{"compound": "triclinic calcium bismuth oxide (Ca2Bi2O5)", "space_group": "P-1, #2", "method": "r2SCAN", "E_above_hull [meV/atom]": 7, "cohesive energy [eV per atom]": 4.71, "density [g/cc]": 6.43, "E_form (SOC) [eV per atom]": -2.083, "measured": "density = 6.468 g/cm³ (from XRD lattice parameters)"}
{"compound": "orthorhombic cesium plutonium fluoride (CsPuF4)", "space_group": "Pnma, #62", "method": "r2SCAN+U", "E_above_hull [meV/atom]": 13, "density [g/cc]": 7.12}
{"compound": "triclinic Ru3(CO)6Cl6·8H2O", "space_group": "P-1, #2", "method": "r2SCAN+rVV10", "E_above_hull [meV/atom]": 42, "cohesive energy [eV per atom]": 4.32, "density [g/cc]": 2.48}
{"compound": "CeIn3", "space_group": "Pm-3m", "method": "r2SCAN", "E_above_hull [meV/atom]": 0.0, "cohesive energy [eV per atom]": 3.33, "density [g/cc]": 7.77}